Calculated properties

Compound  Space group  Method  Remark  Result
CrTiCN  P4/mmm  PET-OMat-S (machine-learned potential)  not the ground state  volume of the unit cell (Z = 1) 38.06 Å³
In2GaAlN4  Pm  GFN1-xTB (tight binding)  -  volume of the conventional unit cell 119.3 Å³; number of atoms in the cell 8; volume per atom 14.92 Å³